DFT results

AlGa₃S₂Se₄ (P1) | PBEsol (remark: doubtful: it relaxed to a cell whose proportions differ from the given one's by over 8%) | unit-cell volume: 236.5 Å³ | number of formula units Z: 1
cadmium mercury selenide CdHg₃Se₄ (P-43m) | PET-OMAD-S+D3(BJ) (machine-learned potential) | unit-cell volume: 221.8 Å³ | number of formula units Z: 1